## Ag5Si (Amm2), uniaxially strained by +1% along [100]
SCC-DFTB (tight binding) results
calculated band gap E_g: 0.00 eV